DFT results

Formula; Symmetry; Case; Method; Remark; Result
stibiocolumbite (NbSbO4); -; -; r2SCAN; -; "field gradient Vzz (Nb) 7.98 ×10²¹ V/m²; field gradient's asymmetry (Nb) 0.41; quadrupole coupling size (Nb) 61.8 MHz; highest NQR line (Nb) 10.2 MHz; field gradient Vzz (Sb) -34.2 ×10²¹ V/m²; field gradient's asymmetry (Sb) 0.24"
Na3Bi2MnSe6; P-1; -; r2SCAN+rVV10; -; band centre from the valence band top (filled shells, Se 4p) -2.27 eV
HfSSe; P21/m; nanosheet, 1 monolayer; HSE06+D3(BJ); -; computed smallest direct gap 1.558 eV
SrLaMgTaO6; Pc; O monovacancy (VO), 2a (0.0, 0.48, 0.79); r2SCAN with HSE06 band edges; -; "unpaired electrons (charge +2) 0.00; unpaired electrons (charge +1) 1; unpaired electrons (charge 0) 0.00; unpaired electrons (charge -1) 1"
SrIrCuSi2; I-4m2; -; r2SCAN; -; "quadrupole coupling size (Cu) 13.4 MHz; highest NQR line (Cu) 6.68 MHz; field gradient Vzz (Si) -2.75 ×10²¹ V/m²; field gradient's asymmetry (Si) 0.68"
Zn2GaAl3O8; R-3m; -1.2% (0001) biaxial strain; PBEsol; -; "lowest optical phonon at the zone centre (negative if imaginary) 180.1 cm⁻¹; mean lattice thermal conductivity at 300 K 27.96 W/(m K); lattice thermal conductivity across the c axis at 300 K 27.52 W/(m K); lattice thermal conductivity along the c axis at 300 K 28.82 W/(m K); mean lattice thermal conductivity at 300 K with a single isotope of each element 28.64 W/(m K)"
Ag5OF4; I4/m; -; r2SCAN; -; "field gradient Vzz (O) -3.60 ×10²¹ V/m²; field gradient's asymmetry (O) 0.00; quadrupole coupling size (O) 2.23 MHz; highest NQR line (O) 0.669 MHz; field gradient Vzz (F) 1.95 ×10²¹ V/m²; field gradient's asymmetry (F) 0.93"
As2OSe2; P-1; -; r2SCAN+rVV10; -; "lattice thermal conductivity along a at 300 K by the Boltzmann equation in r2SCAN 1.14 W/(m K); lattice thermal conductivity along b at 300 K by the Boltzmann equation in r2SCAN 2.08 W/(m K); lattice thermal conductivity along c at 300 K by the Boltzmann equation in r2SCAN 1.04 W/(m K); free path beyond which half of the heat is carried at 300 K by the Boltzmann equation in r2SCAN 20.0 nm; mean lattice thermal conductivity with one isotope of each element at 300 K by the Boltzmann equation in r2SCAN 1.39 W/(m K); share of the heat-carrying phonons' scattering that is by four-phonon collisions at 300 K by the Boltzmann equation in r2SCAN 8.0 %"
ThAg2; P6/mmm; -; r2SCAN; -; "permittivity at 633 nm (ε1) -13; permittivity at 633 nm (ε2) 17"
BaAgGa6; P4/mmm; -; r2SCAN; -; volume 21.1 Å³/atom
Ca3As2P; P-62m; -; r2SCAN+rVV10; -; "rms displacement along one axis at 0 K (Ca) 0.051 Å; rms displacement along one axis at 0 K (As) 0.043 Å; rms displacement along one axis at 0 K (P) 0.052 Å"
Rb3BrCl2; Immm; -; r2SCAN+rVV10; -; "field gradient Vzz (Br) 0.99 ×10²¹ V/m²; field gradient's asymmetry (Br) 0.50; quadrupole coupling size (Br) 7.42 MHz; highest NQR line (Br) 3.86 MHz; field gradient Vzz (Cl) -0.21 ×10²¹ V/m²; field gradient's asymmetry (Cl) 0.96"
Ba(BF4)F; P21; (001) slab; r2SCAN; -; surface energy 0.24 J/m2
interface between amorphous Mg0.9Ge0.1O1.1 and InGaAs2; -; -; r2SCAN with hybrid band edges; "a learned potential made the glass; this method failed its lab check"; "electron barrier 2.107 eV; hole barrier 3.115 eV"
Th2TeS; P63/mmc; -; r2SCAN+rVV10; -; "shear modulus 32 GPa; Young's modulus 86 GPa"
Ca2CoRhN2; Pmmm; -; r2SCAN; -; "quadrupole coupling size (Co) 17.7 MHz; highest NQR line (Co) 3.78 MHz; field gradient Vzz (Rh) -14.3 ×10²¹ V/m²; field gradient's asymmetry (Rh) 0.09"